DFT results

RePt8 (I4/mmm, #139) by HSEsol => unit cell volume (Z = 2) 264.9 Å³
Sb3As (R-3m, #166) by SOGGA (remark: doubtful: it relaxed to a cell whose proportions differ from the given one's by over 8%) => unit cell volume (hexagonal axes, Z = 6) 654.4 Å³, volume per atom 27.27 Å³
Eu4GeSTe4 (I4mm, #107) by PBEsol => unit-cell volume 597.9 Å³, number of formula units Z 2
MoNAs (C2/m) by PBEsol => unit cell volume (Z = 4) 161.5 Å³, volume per atom 13.45 Å³
K2ZrCl4Br2 (I4/m, #87) by TM => conventional cell volume 511.1 Å³, number of formula units Z 2
K2Fe2O(AsO4)2 (P-1, #2) by r2SCAN+U => unit cell volume 210.3 Å³, number of formula units Z 1
Ce3Pa2PuP6 (C2/m) by r2SCAN => cell volume 578.9 Å³, number of atoms in the cell 24
Ca2CdSb2 (Pnma, #62) by r2SCAN => conventional cell volume (Z = 4) 600.2 Å³, volume per atom 30.01 Å³
Ti4N3 (I4/mmm, #139) by PET-MAD-S 1.6 (machine-learned potential) => unit cell volume (14 atoms) 150.0 Å³
HfTa3Se8 (Pmmm, #47) by MACE-MPA-0 (machine-learned potential) => volume of the conventional unit cell 291.6 Å³, number of atoms in the cell 12
WMo2 (I4/mmm, #139) by PBE => conventional cell volume 95.55 Å³, number of atoms in the cell 6
KRbZnSnTe4 (I222, #23) by r2SCAN+D3(BJ)-ATM => volume of the unit cell 542.9 Å³, number of formula units Z 2